Q: What does r²SCAN give for Ni5SnGe (P4/mmm, No. 123)?
A: The energy above hull is 57 meV/atom, the cohesive energy is 4.50 eV/atom, the states at Fermi level is 0.19 per eV per atom, the unenhanced Sommerfeld coefficient is 3.22 mJ/(mol K²), the density is 9.01 g/cm³ and the formation energy with spin-orbit coupling is -0.159 eV/atom.

Task: estimate the r²SCAN result for CaTi(SO4)3 (R3c, No. 161).
Answer: vibrational entropy (50 K) 26 J/(mol K), vibrational entropy (100 K) 85 J/(mol K), vibrational entropy (200 K) 201 J/(mol K), vibrational entropy (298 K) 298 J/(mol K), vibrational entropy (600 K) 520 J/(mol K) and vibrational entropy (1000 K) 714 J/(mol K)

Q: What does r²SCAN give for Ca2TiPt3Ge4 (P-4m2)?
A: The energy above hull is 81 meV/atom, the cohesive energy is 4.96 eV/atom, the states at Fermi level is 0.41 per eV per atom, the unenhanced Sommerfeld coefficient is 9.7 mJ/(mol K²), the density is 8.80 g/cm³ and the formation energy with spin-orbit coupling is -0.810 eV/atom.

Q: What does r2SCAN+U give for CeMnIrO6 (P-31c)?
A: The energy above hull is 241 meV/atom, the states at Fermi level is 0.04 per eV per atom, the unenhanced Sommerfeld coefficient is 0.81 mJ/(mol K²), the density is 7.28 g/cm³ and the states at Fermi level with spin-orbit coupling is 0.07 per eV per atom.

Q: What does r²SCAN give for La2Ni3RuGe4 (P-4m2, No. 115)?
A: The energy above hull is 5 meV/atom, the cohesive energy is 5.07 eV/atom, the states at Fermi level is 0.43 per eV per atom, the unenhanced Sommerfeld coefficient is 10.1 mJ/(mol K²) and the density is 8.09 g/cm³.

Task: estimate the PBEsol+DMFT result for the (010) surface of YNiZn3 (P21/m) (4.0 Å film).
Answer: electronic heat capacity coefficient γ 8.050 mJ/(mol K²)

Q: What does r²SCAN give for CaRuIn4 (Pmma)?
A: The energy above hull is 70 meV/atom, the cohesive energy is 3.33 eV/atom, the states at Fermi level is 0.58 per eV per atom, the unenhanced Sommerfeld coefficient is 8.22 mJ/(mol K²) and the density is 7.15 g/cm³.

Q: What does PBEsol+DMFT give for Sc2Ru3Sn (C2/m, No. 12)?
A: The electronic heat capacity coefficient γ is 12.036 mJ/(mol K²).

Q: What does r2SCAN+rVV10 give for Cu3Bi (P-3m1, No. 164)?
A: The energy above hull is 113 meV/atom, the cohesive energy is 3.62 eV/atom, the states at Fermi level is 0.40 per eV per atom, the unenhanced Sommerfeld coefficient is 3.76 mJ/(mol K²), the density is 9.86 g/cm³ and the formation energy with spin-orbit coupling is 0.125 eV/atom.

Q: What does r²SCAN give for Ca3MgIn2 (P4/mmm, No. 123)?
A: The energy above hull is 25 meV/atom, the cohesive energy is 2.55 eV/atom, the states at Fermi level is 0.54 per eV per atom, the unenhanced Sommerfeld coefficient is 7.68 mJ/(mol K²) and the density is 3.55 g/cm³.

Task: estimate the PBEsol+DMFT result for Ti4MnPd3 (P4/mmm, No. 123).
Answer: electronic heat capacity coefficient γ 27.456 mJ/(mol K²)

Q: What does r²SCAN give for Sc3Zn9Al2 (Immm, No. 71)?
A: The energy above hull is 10 meV/atom, the cohesive energy is 2.66 eV/atom, the states at Fermi level is 0.36 per eV per atom, the unenhanced Sommerfeld coefficient is 12.0 mJ/(mol K²) and the density is 5.68 g/cm³.

Q: What does r²SCAN give for RbGaCr2O8 (C2/m, No. 12)?
A: The isochoric heat capacity (50 K) is 52 J/(mol K), the isochoric heat capacity (100 K) is 108 J/(mol K), the isochoric heat capacity (200 K) is 179 J/(mol K), the isochoric heat capacity (298 K) is 217 J/(mol K), the isochoric heat capacity (600 K) is 269 J/(mol K) and the isochoric heat capacity (1000 K) is 287 J/(mol K).

Q: What does r²SCAN give for Sr3Pt2Au2Ge4 (Immm, No. 71)?
A: The energy above hull is 15 meV/atom, the cohesive energy is 4.34 eV/atom, the states at Fermi level is 0.46 per eV per atom, the unenhanced Sommerfeld coefficient is 12.1 mJ/(mol K²), the density is 8.87 g/cm³ and the formation energy with spin-orbit coupling is -0.781 eV/atom.

Task: estimate the PBEsol+DMFT result for SnV2S5Te (P3m1) (+1.5% biaxial strain in the (0001) plane).
Answer: electronic heat capacity coefficient γ 48.249 mJ/(mol K²)

Q: What does r2SCAN+DMFT at 600 K with a fixed double counting give for Co4GaGe3 (R3, No. 146)?
A: The magnetic ions' share of the states at the poorer edge of the gap by DMFT, taken as 0 if there is no gap or a wide band sets it is 0.00 % and the electronic heat capacity coefficient by DMFT is 28.0 mJ/(mol K²).